Ti2NbSi [P42/n], (101) surface by r²SCAN => E<sub>surf</sub> 2.33 J m-2
ScPt<sub>3</sub>Al<sub>2</sub> (10-10) surface [P6<sub>3</sub>/mmc], film thickness 7.4 Å by HSE (remark: doubtful: it includes the strain energy of another functional's geometry) => E<sub>surf</sub> 2.09 J m-2
UTe4Br5 [P-1], (011) surface, ending in Br over U by r2SCAN+rVV10 => E<sub>surf</sub> 0.30 J m-2
Sb3Te2S [P-3m1], (0001) surface by r2SCAN+rVV10 => E<sub>surf</sub> 0.16 J m-2
Tl9BiTe6 [I4/m], (100) surface by r2SCAN+rVV10 => E<sub>surf</sub> 0.35 J m-2
rhodium(III) sulfide (Rh<sub>2</sub>S<sub>3</sub>) [Pbcn], (100) facet, terminated by S over Rh by r²SCAN => E<sub>surf</sub> 0.83 J m-2
Hf5Ir3B [P63/mcm], (21-30) surface by GGA-PBEsol => E<sub>surf</sub> 2.25 J m-2
BaPdO<sub>3</sub> (100) surface [C2/m], film thickness 19.5 Å by MACE-MPA-0+D3(BJ) (machine-learned potential) => E<sub>surf</sub> 0.67 J m-2